Simulation summary

With r²SCAN, we obtain for PdUSe₃ in Pnma a states at Fermi level with spin-orbit coupling of 0.09 per eV per atom.
Calculations on La₈PtCu₂ in C2/m with r²SCAN yield a states at Fermi level with spin-orbit coupling of 0.88 per eV per atom and a cohesive energy with spin-orbit coupling of 4.25 eV/atom.
With r²SCAN, we obtain for Hf6GeBi2 in P-62m a states at Fermi level with spin-orbit coupling of 0.44 per eV per atom.
With r²SCAN, we obtain for La6Mg23Te in Fm-3m a states at Fermi level with spin-orbit coupling of 0.59 per eV per atom.
With r2SCAN+rVV10, we obtain for BaSr₂Ir in Cm a states at Fermi level with spin-orbit coupling of 0.55 per eV per atom.
With r²SCAN, we obtain for Mg2Pt2Sn in Immm a states at Fermi level with spin-orbit coupling of 0.35 per eV per atom.
With r²SCAN, we obtain for PuRu₃C in Pm3̄m a states at Fermi level with spin-orbit coupling of 0.35 per eV per atom.
With r2SCAN+rVV10, we obtain for MnFeTe₄ in P2/m a states at Fermi level with spin-orbit coupling of 0.56 per eV per atom.